Task: estimate the DFT (r2SCAN) result for Ni5GeSb [P4/mmm, tetragonal].
Answer: colour CIELAB (L*) 80, colour CIELAB (a*) -2, colour CIELAB (b*) 12 and colour CIELAB (C*) 12

Task: estimate the DFT (r2SCAN) result for Zr4TiRu5 [P4/mmm, tetragonal].
Answer: colour CIELAB (L*) 78, colour CIELAB (a*) 1, colour CIELAB (b*) 0.00 and colour CIELAB (C*) 1

Task: estimate the DFT (r2SCAN) result for Cu13Ge3WS16 [P-43n].
Answer: colour CIELAB (L*) 65, colour CIELAB (a*) -8, colour CIELAB (b*) 9 and colour CIELAB (C*) 11

Q: What does DFT (r2SCAN) give for LaFe3Al2 [P6/mmm, hexagonal]?
A: The colour CIELAB (L*) is 81, the colour CIELAB (a*) is -6, the colour CIELAB (b*) is 5 and the colour CIELAB (C*) is 8.

Task: estimate the DFT (r2SCAN) result for CoRhPd2As2 [P-4m2, tetragonal].
Answer: colour CIELAB (L*) 77, colour CIELAB (a*) 1, colour CIELAB (b*) 6 and colour CIELAB (C*) 6

Task: estimate the DFT (r2SCAN) result for Sr4GeP [P4/mmm, tetragonal].
Answer: colour CIELAB (L*) 61, colour CIELAB (a*) 3, colour CIELAB (b*) -3 and colour CIELAB (C*) 4

Q: What does DFT (r2SCAN) give for Pd8B2Sb [C2/m]?
A: The colour CIELAB (L*) is 80, the colour CIELAB (a*) is 1, the colour CIELAB (b*) is 6 and the colour CIELAB (C*) is 6.

Q: What does DFT (r2SCAN) give for CaRh2Ga2 [I4/mmm, tetragonal]?
A: The colour CIELAB (L*) is 78, the colour CIELAB (a*) is 1, the colour CIELAB (b*) is 2 and the colour CIELAB (C*) is 3.

Q: What does DFT (r2SCAN) give for CaRu2Ge2 [Fddd, orthorhombic]?
A: The colour CIELAB (L*) is 71, the colour CIELAB (a*) is -1, the colour CIELAB (b*) is -3 and the colour CIELAB (C*) is 3.

Task: estimate the DFT (r2SCAN) result for Sc3Ru3SiSb2 [P-62m].
Answer: colour CIELAB (L*) 75, colour CIELAB (a*) 2, colour CIELAB (b*) 0.00 and colour CIELAB (C*) 2

Q: What does DFT (r2SCAN) give for WRuAl [Cmcm]?
A: The colour CIELAB (L*) is 77, the colour CIELAB (a*) is -4, the colour CIELAB (b*) is -2 and the colour CIELAB (C*) is 4.

Q: What does DFT (r2SCAN) give for Mg2Ag5In2 [Amm2, orthorhombic]?
A: The colour CIELAB (L*) is 87, the colour CIELAB (a*) is 1, the colour CIELAB (b*) is -3 and the colour CIELAB (C*) is 3.